First-principles data

Task: estimate the DFT-r2SCAN result for defect chalcopyrite zinc indium selenide.
Answer: refractive index for light polarized perpendicular to the c axis 2.624 and refractive index for light polarized along the c axis 2.615

Task: estimate the r2SCAN and r2SCAN+rVV10 result for BaNaP (space group P-62m, #189).
Answer: refractive index for light polarized perpendicular to the c axis 2.696 and refractive index for light polarized along the c axis 2.720

Q: What does DFT-r2SCAN give for GaCuGeS4 (space group I-4, #82)?
A: The refractive index for light polarized perpendicular to the c axis is 2.671 and the refractive index for light polarized along the c axis is 2.614.

Task: estimate the DFT-r2SCAN result for ordered Mg0.5Cd0.5S (space group P-4m2, #115).
Answer: refractive index for light polarized perpendicular to the c axis 2.133 and refractive index for light polarized along the c axis 2.119

Q: What does DFT-r2SCAN give for PZT 75/25 (space group Cm, #8)?
A: The refractive index for light polarized at θ = 48° from z and φ = 180° from x is 2.309, the refractive index for light polarized along the b axis is 2.394 and the refractive index for light polarized at θ = 42° from z and φ = 0° from x is 2.399.

Task: estimate the DFT-r2SCAN result for TiP2S6 (space group Fdd2, #43).
Answer: n (E ∥ a) 2.063, refractive index for light polarized along the b axis 2.305 and refractive index for light polarized along the c axis 2.652

Task: estimate the r2SCAN and r2SCAN+rVV10 result for AlAgTeS (space group Cc, #9).
Answer: refractive index for light polarized at θ = 28° from z and φ = 180° from x 2.502, refractive index for light polarized along the b axis 2.580 and refractive index for light polarized at θ = 62° from z and φ = 0° from x 2.595

Task: estimate the DFT-r2SCAN result for ordered Mg0.5Zn0.5Se (space group Pmn21, #31).
Answer: n (E ∥ a) 2.295, refractive index for light polarized along the b axis 2.266 and refractive index for light polarized along the c axis 2.275

Task: estimate the DFT-r2SCAN result for AlIn2P3 (space group I-4m2, #119).
Answer: refractive index for light polarized perpendicular to the c axis 2.951 and refractive index for light polarized along the c axis 2.961

Q: What does r2SCAN and r2SCAN+rVV10 give for beta-mercuric iodate?
A: The refractive index for light polarized at θ = 54° from z and φ = 180° from x is 2.070, the refractive index for light polarized at θ = 36° from z and φ = 0° from x is 2.114 and the refractive index for light polarized along the b axis is 2.174.

Q: What does DFT-r2SCAN give for defect chalcopyrite CdAl2Te4 (space group I-4)?
A: The refractive index for light polarized perpendicular to the c axis is 2.681 and the refractive index for light polarized along the c axis is 2.671.

Q: What does r2SCAN and r2SCAN+rVV10 give for AsOF (space group Cc, #9)?
A: The refractive index for light polarized along the b axis is 1.657, the n (E ∥ a) is 1.662 and the index of refraction for z polarization is 1.840.

Q: What does r2SCAN and r2SCAN+rVV10 give for BiGaS3 (space group Ama2)?
A: The n (E ∥ a) is 2.799, the refractive index for light polarized along the b axis is 2.342 and the refractive index for light polarized along the c axis is 2.684.

Task: estimate the DFT-r2SCAN result for Bi2GeO5 (space group Cmc21, #36).
Answer: n (E ∥ a) 2.145, refractive index for light polarized along the b axis 2.217 and refractive index for light polarized along the c axis 2.234

Task: estimate the DFT-r2SCAN result for InAl2N3 (space group Cmc21).
Answer: n (E ∥ a) 2.230, refractive index for light polarized along the b axis 2.236 and refractive index for light polarized along the c axis 2.277

Task: estimate the DFT-r2SCAN result for Al3Ca3SbSi2O14 (space group P321, #150).
Answer: refractive index for light polarized perpendicular to the c axis 1.717 and refractive index for light polarized along the c axis 1.728